First-principles data

compound  symmetry  method  result
WMo2Al  P42/mmc  r2SCAN-L  conventional cell volume (8 atoms) 122.7 Å³; volume per atom 15.33 Å³
USc2Hf2Pt5  Cmcm  r²SCAN  unit cell volume 773.6 Å³; number of atoms in the cell 40; volume per atom 19.34 Å³
Na3Cd2SbO6  C2/m  r²SCAN  volume of the unit cell (24 atoms) 301.4 Å³; volume per atom 12.56 Å³
Y₆PdSi₂  P6̄2m  r²SCAN  cell volume (Z = 1) 230.0 Å³; volume per atom 25.56 Å³
NiCu3  Pmmm  LDA  unit cell volume (Z = 1) 43.15 Å³
Ag₃GaI₄  P1  r2SCAN+rVV10  conventional cell volume 2591 Å³; number of atoms in the cell 80
Al₃Ga₃As₄Sb₂  Cm  PBE  cell volume (24 atoms) 614.9 Å³; volume per atom 25.62 Å³
Co₃Sn₃Si  Cm  r²SCAN  volume of the unit cell 232.6 Å³; number of atoms in the cell 14; volume per atom 16.61 Å³